{"compound": "K2LiPt2O6", "space_group": "C2/m, monoclinic", "method": "DFT (r2SCAN)", "magnetisation μ0M [T]": 0.077, "spin polarization at the Fermi level [%]": -82}